Within r²SCAN, ZnHg4Se2Te3 in Cm is found to have a calculated density of 7.431 g cm⁻³, a mean distance to the closest neighbouring atom of 2.671 Å, a unit-cell edge length a of 23.30 Å, a lattice parameter b of 4.455 Å, a unit-cell parameter c of 6.292 Å and an interaxial angle β in the conventional cell of 105.5 degrees.

Within r2SCAN+rVV10, amorphous 41.4HfO2·40.2TiO2·18.3Sc2O3 (remark: a learned potential made the glass) is found to have a mass density (ρ) of 6.03 g cm⁻³.

Within r²SCAN, WP (tungsten phosphide) in I41md is found to have a calculated density of 12.32 g cm⁻³, an energy above the convex hull of competing phases of 45 meV/atom, a cohesive energy (E_coh) of 6.06 eV atom⁻¹ and a total DOS at the Fermi energy of 0.53 per eV per atom. As measured, WP (MnP-type, Pnma) has a density of 12.3 g/cm³.

Li4Nb2O5 in Cmmm was studied in r²SCAN, where its calculated density equals 4.48 g cm⁻³, its energy above the convex hull of competing phases equals 237 meV/atom, its cohesive energy (E_coh) equals 5.23 eV atom⁻¹ and its total DOS at the Fermi energy equals 0.21 per eV per atom.

GeSb2Se7 in P-1 was studied in r2SCAN+rVV10, where its calculated density equals 4.85 g cm⁻³, its energy above the convex hull of competing phases equals 86 meV/atom and its cohesive energy (E_coh) equals 3.01 eV atom⁻¹.

Within r²SCAN, Ca4Cd3HgGe4 in I-42m is found to have a calculated density of 5.740 g cm⁻³, a mean distance to the closest neighbouring atom of 2.925 Å, a unit-cell edge length a of 6.240 Å, a unit-cell parameter c of 14.69 Å, a mean Hg–neighbor distance (12 nearest neighbors) of 3.092 Å and a mean Cd–neighbor distance (12 nearest neighbors) of 3.093 Å.

Within r²SCAN, ZrO2 (zirconia) in Pbca is found to have a calculated density of 5.11 g cm⁻³, an energy above the convex hull of competing phases of 61 meV/atom and a cohesive energy (E_coh) of 7.47 eV atom⁻¹. As measured, ZrO2 (baddeleyite, P21/c) has a density of 5.82 g/cm³ (measured specific gravity, natural mineral). As measured, ZrO2 (phase not stated) has a cohesive energy of 7.7 eV per atom (heat of atomization, solid oxide).

Within r²SCAN, amorphous Nb70Ge30 (remark: a learned potential made the glass) is found to have a mass density (ρ) of 8.22 g cm⁻³.

inverse trirutile Cr2WO6 in P42/mnm was studied in r²SCAN, where its calculated density equals 6.85 g cm⁻³, its energy above the convex hull of competing phases equals -14 meV/atom and its cohesive energy (E_coh) equals 5.95 eV atom⁻¹. Experiment gives it a density of 6680 kg/m³.

Within r2SCAN+rVV10, In4As3P in Pmm2 is found to have a calculated density of 5.41 g cm⁻³, an energy above the convex hull of competing phases of 2 meV/atom and a cohesive energy (E_coh) of 3.27 eV atom⁻¹.

Within r2SCAN+rVV10, Sc2S3 in R-3m is found to have a calculated density of 2.90 g cm⁻³ and a cohesive energy (E_coh) of 5.67 eV atom⁻¹. Experiment gives Sc2S3 (Fddd) a cohesive energy of 5.71 eV per atom (heats of formation). Experiment gives Sc2S3 (orthorhombic, Fddd) a density of 2.96 g/cm³ (powder, x-ray diffraction).

amorphous 83.7SiO2·7B2O3·5.2Al2O3·4.1Y2O3 was studied in r2SCAN+rVV10 (remark: a learned potential made the glass), where its mass density (ρ) equals 2.443 g cm⁻³, its modulus of elasticity in tension equals 62.276 GPa, its ⟨CN_cation⟩ equals 4.014, its average bond length equals 1.682 Å and its formation energy equals -2.988 eV atom⁻¹.

Within r²SCAN, amorphous W70Si19Ti11 (remark: a learned potential made the glass; some cells are partly ordered) is found to have a mass density (ρ) of 14.8 g cm⁻³.

CsGdHgTe3 in Cmcm was studied in r2SCAN+rVV10, where its calculated density equals 6.52 g cm⁻³, its energy above the convex hull of competing phases equals -31 meV/atom and its cohesive energy (E_coh) equals 3.39 eV atom⁻¹.

SrCa3CdO5 in R3m was studied in r²SCAN, where its calculated density equals 4.67 g cm⁻³, its energy above the convex hull of competing phases equals 22 meV/atom and its cohesive energy (E_coh) equals 5.10 eV atom⁻¹.

Within r²SCAN, Zr3Ta3Si2Ge in P-62m is found to have a calculated density of 9.625 g cm⁻³, a mean distance to the closest neighbouring atom of 2.704 Å, a unit-cell edge length a of 7.070 Å, a unit-cell parameter c of 3.768 Å, a mean Si–neighbor distance (9 nearest neighbors) of 2.794 Å and a mean Ge–neighbor distance (9 nearest neighbors) of 2.700 Å.

Within r²SCAN, CaPtF6 (calcium hexafluoroplatinate) in R-3 is found to have a calculated density of 4.95 g cm⁻³, an energy above the convex hull of competing phases of -96 meV/atom and a cohesive energy (E_coh) of 4.22 eV atom⁻¹. In the lab, it shows a density of 4.86 g/cm³ (LiSbF6 type, powder).

Within r²SCAN, TiRuAl2 in F-43m (-1.2% (001) biaxial strain) is found to have a calculated density of 5.912 g cm⁻³, a mean distance to the closest neighbouring atom of 2.646 Å, a shortest bond length from Ti to its first coordination sphere of 2.646 Å, a first-shell Ti bond distance (max.) of 2.646 Å and an out-of-plane strain ε⊥ for the (001) orientation of 1.997 %.

Within r²SCAN, MoBAs in Pmma is found to have a calculated density of 7.23 g cm⁻³, a cohesive energy (E_coh) of 5.09 eV atom⁻¹ and a total DOS at the Fermi energy of 0.289 per eV per atom.

SrMg2Pt2 in I4/mmm was studied in r²SCAN, where its calculated density equals 8.10 g cm⁻³, its energy above the convex hull of competing phases equals -9 meV/atom, its cohesive energy (E_coh) equals 4.17 eV atom⁻¹ and its total DOS at the Fermi energy equals 0.36 per eV per atom.

PdPtNi8 in P4/m was studied in r²SCAN, where its calculated density equals 11.08 g cm⁻³, its mean distance to the closest neighbouring atom equals 2.473 Å, its unit-cell edge length a equals 5.676 Å, its unit-cell parameter c equals 3.586 Å, its mean Pt–neighbor distance (12 nearest neighbors) equals 2.549 Å and its mean Pd–neighbor distance (12 nearest neighbors) equals 2.554 Å.

V2CrH6 in Immm was studied in GGA-PBEsol, where its calculated density equals 4.99 g cm⁻³, its energy above the convex hull of competing phases equals 12 meV/atom and its total DOS at the Fermi energy equals 0.43 per eV per atom.

Within r²SCAN, Ca3CuOsO6 in R-3c is found to have a calculated density of 5.78 g cm⁻³, an energy above the convex hull of competing phases of 66 meV/atom and a cohesive energy (E_coh) of 5.43 eV atom⁻¹.

amorphous Ti56Si21Zr17Ge6 oxide was studied in r2SCAN+rVV10 (remark: a learned potential made the glass), where its mass density (ρ) equals 3.845 g cm⁻³, its modulus of elasticity in tension equals 98.618 GPa, its ⟨CN_cation⟩ equals 5.254, its average bond length equals 1.921 Å and its formation energy equals -3.169 eV atom⁻¹.

Within rev-vdW-DF2, TlPm2I2 in R-3m is found to have a calculated density of 7.06 g cm⁻³, an energy above the convex hull of competing phases of 1 meV/atom and a total DOS at the Fermi energy of 0.38 per eV per atom.

InGeTe3 in R-3 was studied in r²SCAN, where its calculated density equals 5.66 g cm⁻³, its energy above the convex hull of competing phases equals -23 meV/atom and its cohesive energy (E_coh) equals 2.89 eV atom⁻¹.

Within r²SCAN, Ca3Fe2O7 in Cmc21 is found to have a calculated density of 4.22 g cm⁻³, an energy above the convex hull of competing phases of 2 meV/atom, a cohesive energy (E_coh) of 5.39 eV atom⁻¹ and a total DOS at the Fermi energy of 0.15 per eV per atom.

Ti3CuO in Cmcm was studied in r²SCAN, where its calculated density equals 5.71 g cm⁻³, its energy above the convex hull of competing phases equals 27 meV/atom, its cohesive energy (E_coh) equals 5.41 eV atom⁻¹ and its total DOS at the Fermi energy equals 0.74 per eV per atom.

Within r²SCAN, Hf2TcRu in Fm-3m (nonmagnetic calculation) is found to have a calculated density of 13.62 g cm⁻³, a cohesive energy (E_coh) of 7.02 eV atom⁻¹ and a total DOS at the Fermi energy of 0.537 per eV per atom.

Within r²SCAN, Ba2FeIr4Ge3 in P-4m2 is found to have a calculated density of 11.04 g cm⁻³, a mean distance to the closest neighbouring atom of 2.671 Å, a unit-cell edge length a of 4.277 Å, a unit-cell parameter c of 10.83 Å and an average distance from the Ba site to its 16 nearest neighbors of 3.389 Å.

CoNi8Sn2S2 in I-4m2 was studied in r²SCAN, where its calculated density equals 8.14 g cm⁻³.

Within r2SCAN+rVV10, amorphous In19Ge30Te36S15 (remark: a learned potential made the glass) is found to have a mass density (ρ) of 5.349 g cm⁻³, a modulus of elasticity in tension of 30.334 GPa, an average coordination number of 3.263, an average bond length of 2.718 Å and a formation energy of -0.157 eV atom⁻¹.